Simulation summary

diamond cubic tin; GFN1-xTB (tight binding); unit-cell volume (8 atoms) 275.4 Å³; volume per atom 34.42 Å³
Ta4SiC2 [Cmcm]; r2SCAN; unit-cell volume 375.8 Å³; number of atoms in the cell 28
triclinic K$_2$Mo$_2$O$_7$ (potassium dimolybdate) [P$\bar{1}$, no. 2]; BLYP; volume of the conventional unit cell (22 atoms) 391.2 Å³; volume per atom 17.78 Å³
orthorhombic Ge1 P2 S2 Zn3 [Pmc2$_1$, no. 26]; HSE06; volume of the unit cell (Z = 2) 321.3 Å³
rhombohedral Na2 Nb2 O3 S3 [R3, no. 146]; r2SCAN; unit cell volume (hexagonal axes, Z = 3) 499.3 Å³
orthorhombic B1 Re3 [Pnma, no. 62]; r2SCAN; cell volume (16 atoms) 198.4 Å³
rhombohedral Ga1 In1 S2 [R3m, no. 160]; LDA; cell volume (hexagonal axes) 544.4 Å³; number of atoms in the cell 24
cubic Ca3 Ge13 Rh4 [Pm$\bar{3}$n, no. 223]; r2SCAN; unit-cell volume (Z = 2) 734.4 Å³